| crystal | symmetry | functional | remark | result |
|---|---|---|---|---|
| W5Ru3 | P4/mmm | PBEsol | - | unit cell volume 120.3 Å³; number of formula units Z 1 |
| rock-salt lanthanum mononitride | Fm-3m | MS-B86bl | - | unit cell volume 149.0 Å³; number of formula units Z 4 |
| Pb2AlNbO6 | P4/mmm | LAK | - | unit cell volume 126.3 Å³; number of formula units Z 1; volume per atom 12.63 Å³ |
| copper(II) oxide | P42/mmc | LDA | - | unit cell volume 41.58 Å³; number of formula units Z 2 |
| La3InS | Pm-3m | PBEsol | - | unit cell volume 160.3 Å³; number of atoms in the cell 5 |
| Sc3ZrN3 | I-43m | r²SCAN | - | unit cell volume (56 atoms) 747.0 Å³ |
| ordered Na0.5Li1.5Te | Pn-3m | PBEsol | - | unit cell volume 301.7 Å³; number of atoms in the cell 12 |
| FeCrO2(OH)2 | Fdd2 | r²SCAN | - | unit cell volume (Z = 8) 513.3 Å³; volume per atom 8.020 Å³ |
| CuPt-ordered InGaAs2 | - | SevenNet-0+D3(BJ) (machine-learned potential) | - | unit cell volume (hexagonal axes) 308.4 Å³; number of formula units Z 3 |
| β-lead difluoride | - | BLYP | - | unit cell volume (Z = 4) 225.8 Å³ |
| TaNiPt | Pmmn | r²SCAN | - | unit cell volume (Z = 2) 86.82 Å³ |
| copper(I) aluminate | P4/mmm | PBE+D3(BJ) | - | unit cell volume 41.97 Å³; number of formula units Z 1 |
| Sc2InAl2GaN6 | Pm | HSE06 | - | unit cell volume 121.9 Å³; number of atoms in the cell 12 |
| YTiVIr2 | F222 | PBEsol | doubtful: it relaxed to a cell whose proportions differ from the given one's by over 8% | unit cell volume (20 atoms) 362.8 Å³; volume per atom 18.14 Å³ |
| YCuBeSi2 | I-4m2 | PBE | - | unit cell volume 152.1 Å³; number of atoms in the cell 10 |
| NbFe2B4 | Immm | r²SCAN | - | unit cell volume 121.5 Å³; number of formula units Z 2 |
| ordered W0.5Mo0.5Si2 | P4/mmm | HSE06 | - | unit cell volume (6 atoms) 79.79 Å³ |
| CN6O | Pnma | rev-vdW-DF2 | doubtful: the pseudopotential, basis or grid may have caused an error | unit cell volume (32 atoms) 423.8 Å³ |
| rubidium monosilicide | P3m1 | r2SCAN+D3(BJ) | - | unit cell volume (Z = 2) 144.9 Å³ |
| InScO3 | Pm-3m | revTPSS | - | unit cell volume 65.92 Å³; number of formula units Z 1; volume per atom 13.18 Å³ |
| Rh2AgCu | P1 | MACE-MPA-0 (machine-learned potential) | - | unit cell volume 58.59 Å³; number of atoms in the cell 4; volume per atom 14.65 Å³ |
| InPbI2Br | Cm | PBEsol | - | unit cell volume (20 atoms) 781.5 Å³; volume per atom 39.08 Å³ |
| MnRh2Ga | Fm-3m | PET-OMat-S (machine-learned potential) | - | unit cell volume 221.2 Å³; number of formula units Z 4 |
| YZnAs | P-6m2 | PET-OMat-S (machine-learned potential) | - | unit cell volume (3 atoms) 60.99 Å³; volume per atom 20.33 Å³ |